C6H4CoN4O2 (P212121); r2SCAN+rVV10; band-gap shift per unit pressure -20.4 meV/GPa; calculated derivative of the band gap with respect to ln V 0.27 eV; calculated slope of the minimum direct gap vs. ln(V/V$_{0}$) 0.28 eV; relative change in magnetic moment per unit volumetric strain, (dM/M)/(dV/V) -0.01; hydrostatic bulk modulus 13.3 GPa
La$_{8}$InAl$_{7}$O$_{24}$ (Pm$\bar{3}$m, no. 221); r²SCAN; band-gap shift per unit pressure 10.8 meV/GPa; calculated derivative of the band gap with respect to ln V -2.21 eV; hydrostatic bulk modulus 204 GPa
calcite calcium carbonate; r²SCAN; band-gap shift per unit pressure 21.0 meV/GPa; calculated derivative of the band gap with respect to ln V -1.66 eV; calculated slope of the minimum direct gap vs. ln(V/V$_{0}$) -0.76 eV; hydrostatic bulk modulus 79.3 GPa [experimental value: bulk modulus = 74.8 GPa (calcite, isotropic polycrystalline average)]
Rb$_{2}$AgTaS$_{4}$ (Fddd, no. 70); r2SCAN+rVV10; band-gap shift per unit pressure -11.0 meV/GPa; calculated derivative of the band gap with respect to ln V 0.21 eV; calculated slope of the minimum direct gap vs. ln(V/V$_{0}$) 0.23 eV; hydrostatic bulk modulus 19.3 GPa
PdSnSe3 (C2/m); r2SCAN+rVV10; band-gap shift per unit pressure -131 meV/GPa; calculated derivative of the band gap with respect to ln V 3.06 eV; hydrostatic bulk modulus 23.4 GPa
TbInO3 (P63cm); r²SCAN (remark: 4f levels left out); band-gap shift per unit pressure 23.1 meV/GPa; calculated derivative of the band gap with respect to ln V -3.70 eV; calculated slope of the minimum direct gap vs. ln(V/V$_{0}$) -3.94 eV; hydrostatic bulk modulus 160 GPa
Ba$_{3}$F$_{8}$ (Cm, no. 8); r²SCAN; band-gap shift per unit pressure -19.0 meV/GPa; calculated derivative of the band gap with respect to ln V 0.59 eV; calculated slope of the minimum direct gap vs. ln(V/V$_{0}$) 0.50 eV; relative change in magnetic moment per unit volumetric strain, (dM/M)/(dV/V) 0.02; hydrostatic bulk modulus 30.9 GPa
C$_{4}$H$_{12}$CoO$_{9}$ (Cc, no. 9); r2SCAN+U+rVV10; band-gap shift per unit pressure -123 meV/GPa; calculated derivative of the band gap with respect to ln V 3.04 eV; calculated slope of the minimum direct gap vs. ln(V/V$_{0}$) 3.04 eV; relative change in magnetic moment per unit volumetric strain, (dM/M)/(dV/V) 0.00; hydrostatic bulk modulus 24.6 GPa
stannite CZGSe; r²SCAN; band-gap shift per unit pressure 47.6 meV/GPa; calculated derivative of the band gap with respect to ln V -3.24 eV; calculated slope of the minimum direct gap vs. ln(V/V$_{0}$) -3.24 eV; hydrostatic bulk modulus 68.1 GPa
Y$_{2}$Cu$_{2}$O$_{5}$ (Pna2$_{1}$, no. 33); r²SCAN; band-gap shift per unit pressure 4.7 meV/GPa; calculated derivative of the band gap with respect to ln V -0.60 eV; calculated slope of the minimum direct gap vs. ln(V/V$_{0}$) -0.50 eV; relative change in magnetic moment per unit volumetric strain, (dM/M)/(dV/V) 0.08; hydrostatic bulk modulus 129 GPa
SrYCuSe$_{2}$S (Cmcm, no. 63); r²SCAN; band-gap shift per unit pressure -28.2 meV/GPa; calculated derivative of the band gap with respect to ln V 1.62 eV; calculated slope of the minimum direct gap vs. ln(V/V$_{0}$) 0.28 eV; hydrostatic bulk modulus 57.4 GPa
Sr(VO)$_{2}$(PO$_{4}$)$_{2}$ (Fdd2, no. 43); r2SCAN+U; band-gap shift per unit pressure -22.5 meV/GPa; calculated derivative of the band gap with respect to ln V 2.57 eV; calculated slope of the minimum direct gap vs. ln(V/V$_{0}$) 3.07 eV; relative change in magnetic moment per unit volumetric strain, (dM/M)/(dV/V) 0.33; hydrostatic bulk modulus 114 GPa